## B2 CoSi
PW91 results
volume of the unit cell: 21.84 Å³
number of formula units Z: 1

## GaAl3Sb2As2 [Amm2]
GGA-PBEsol results
volume of the unit cell (16 atoms): 412.9 Å³
volume per atom: 25.80 Å³

## Th2C2Bi [C2/c]
r²SCAN results
volume of the unit cell: 454.6 Å³
number of atoms in the cell: 20

## Mg2H2GeO5 [Imm2]
MACE-MPA-0 (machine-learned potential) results
volume of the unit cell: 512.3 Å³
number of atoms in the cell: 40
volume per atom: 12.81 Å³

## BiSrLi [P4/nmm]
r²SCAN results
volume of the unit cell: 176.1 Å³
number of atoms in the cell: 6
volume per atom: 29.35 Å³

## Mn2FeC6N6 [P-31m]
r²SCAN results
volume of the unit cell (Z = 1): 199.3 Å³

## Zn3MgO4 [Cmmm]
PET-MAD-S 1.6 (machine-learned potential) results
volume of the unit cell (16 atoms): 153.9 Å³

## PtPd5 [P-62m]
HSE results
volume of the unit cell (6 atoms): 89.93 Å³
volume per atom: 14.99 Å³

## Zr3SrBa2O9 [P-3m1]
rigid-ion Morse (force field) results
volume of the unit cell: 219.7 Å³
number of formula units Z: 1

## Zn16NiY2 [R3m]
r²SCAN results
volume of the unit cell (hexagonal axes): 868.1 Å³
number of formula units Z: 3

## Ti [Cccm]
GGA-PBEsol results
volume of the unit cell (12 atoms): 198.5 Å³
volume per atom: 16.54 Å³

## Cu2TaZr [P4mm]
GGA-PBEsol results
volume of the unit cell (Z = 3): 188.3 Å³
volume per atom: 15.69 Å³